First-principles data

| Compound | Symmetry | Theory | Result |
|---|---|---|---|
| CuNiO<sub>2</sub> | No. 166 | r2SCAN meta-GGA | unit-cell volume (hexagonal axes) 123.7 Å³; number of atoms in the cell 12; volume per atom 10.31 Å³ |
| TiMo<sub>4</sub> | No. 166 | r2SCAN meta-GGA | cell volume V (hexagonal axes, 15 atoms) 234.2 Å³ |
| NaGe<sub>3</sub>P<sub>3</sub> | No. 26 | AM05 | volume of the conventional unit cell 318.4 Å³; number of formula units Z 2; volume per atom 22.74 Å³ |
| Cs<sub>2</sub>TaCl<sub>4</sub>F<sub>2</sub> | No. 12 | r2SCAN+rVV10 | cell volume (18 atoms) 510.1 Å³ |